## RuLaCa2 (Pnma), 99Ru Mössbauer spectrum
DFT-r2SCAN results
isomer shift against Ru metal (Ru): -0.18 mm/s

## Zn2TeO5 (C2/c), at 600 K
DFT-r2SCAN results
frequency below which heat is carried in 100 nm grains (50%): 71 cm-1
frequency below which heat is carried in 100 nm grains (90%): 415 cm-1